First-principles data

W2ZrS5Te [P3m1] | LDA | volume of the unit cell: 173.6 Å³ | number of formula units Z: 1